DFT results

When the orthorhombic Ca3VN3(001)/tetragonal copper gallium diselenide (110) interface is calculated with r²SCAN+rVV10 with HSE06 band edges, the barrier height for holes going from Ca3VN3 to CuGaSe2 is -0.381 eV and the barrier height for electrons going from CuGaSe2 to Ca3VN3 is 0.162 eV.